DFT results

[LDA] orthorhombic B3AlP3As in Pmm2: density of states within about 0.2 eV of the Fermi level = 0.075 states/eV per atom
[MN12-SX] cubic MgTaRu2 in Fm-3m: density of states within about 0.2 eV of the Fermi level = 0.533 states/eV per atom, mean Fermi velocity = 5.415 10⁵ m/s
[PBEsol] NiAs-type IrSn in P63/mmc: density of states within about 0.2 eV of the Fermi level = 0.397 states/eV per atom, mean Fermi velocity = 7.706 10⁵ m/s
[mBEEF] trigonal AcAuTeO6 in P312, on the lattice of AcCuTeO6 (remark: doubtful: a missing or small moment may come from starting with too little spin, or none): density of states within about 0.2 eV of the Fermi level = 0.898 states/eV per atom
[r²SCAN] (10-11)-oriented hexagonal YZr3 surface in P63/mmc, 7.7 Å film: density of states within about 0.2 eV of the Fermi level = 1.058 states/eV per atom
[AM05] Hf2CrN3 in Immm, -0.75% biaxial strain in the (001) plane: density of states within about 0.2 eV of the Fermi level = 0.307 states/eV per atom, spin polarisation near the Fermi level = -21.55 %, largest spin moment on one atom = 2.343 μB
[PBEsol] orthorhombic Ta7W in Cmmm: density of states within about 0.2 eV of the Fermi level = 1.159 states/eV per atom
[AM05] TiTaCoAl5 in P4/mmm, on the lattice of TiTaNbAl5: density of states within about 0.2 eV of the Fermi level = 0.818 states/eV per atom, spin polarisation near the Fermi level = -9.26 %, largest spin moment on one atom = 1.325 μB